Simulation summary

Task: estimate the r²SCAN result for In₂PdAgAu₂ (space group C2, #5).
Answer: Poisson's ratio ν_H in the Hill approximation 0.412, v_L (polycrystal) 3.277 km s⁻¹, S-wave velocity of the polycrystalline material 1.266 km s⁻¹ and elastic-constant Debye temperature T_D 162.4 K

Task: estimate the PBEsol result for WTl₂Cl₆ (space group Fm3̄m, #225).
Answer: Poisson's ratio ν_H in the Hill approximation 0.316, v_L (polycrystal) 2.362 km s⁻¹, S-wave velocity of the polycrystalline material 1.224 km s⁻¹ and elastic-constant Debye temperature T_D 139.3 K

Task: estimate the PBEsol result for Cs2CaCdBr6 (space group Fm-3m).
Answer: Poisson's ratio ν_H in the Hill approximation 0.295, v_L (polycrystal) 3.108 km s⁻¹, S-wave velocity of the polycrystalline material 1.675 km s⁻¹ and elastic-constant Debye temperature T_D 171.1 K

Q: What does PBEsol give for AuPdCa₂P₂ (space group P6̄m2, #187)?
A: The Poisson's ratio ν_H in the Hill approximation is 0.303, the v_L (polycrystal) is 4.649 km s⁻¹, the S-wave velocity of the polycrystalline material is 2.469 km s⁻¹ and the elastic-constant Debye temperature T_D is 303.3 K.

Q: What does SevenNet-l3i5 (machine-learned potential) give for AlCoRhMn (space group F4̄3m, #216)?
A: The Poisson's ratio ν_H in the Hill approximation is 0.379, the v_L (polycrystal) is 5.405 km s⁻¹, the S-wave velocity of the polycrystalline material is 2.389 km s⁻¹ and the elastic-constant Debye temperature T_D is 342.1 K.

Task: estimate the PBEsol result for K₂Cs₂OAt₂ (space group I4/mmm, #139) (remark: doubtful: two programs disagree under PBEsol).
Answer: Poisson's ratio ν_H in the Hill approximation 0.332

Task: estimate the GFN1-xTB (tight binding) result for γ-copper(I) chloride.
Answer: Poisson's ratio ν_H in the Hill approximation 0.401, v_L (polycrystal) 4.411 km s⁻¹, S-wave velocity of the polycrystalline material 1.792 km s⁻¹ and elastic-constant Debye temperature T_D 219.3 K
Experimentally, it has a Poisson's ratio of 0.396 (zincblende, Hill average from single-crystal stiffnesses, ultrasonic pulse), a longitudinal speed of sound of 3.512 km/s (zincblende, Hill average from single-crystal stiffnesses, ultrasonic pulse), a transverse speed of sound of 1.456 km/s (zincblende, Hill average from single-crystal stiffnesses, ultrasonic pulse) and a Debye temperature of 240 K (sphalerite, 300 K).

Task: estimate the PBEsol result for cubic perovskite CaNbO3 (space group Pm-3m).
Answer: Poisson's ratio ν_H in the Hill approximation 0.347, v_L (polycrystal) 7.672 km s⁻¹, S-wave velocity of the polycrystalline material 3.717 km s⁻¹ and elastic-constant Debye temperature T_D 534.1 K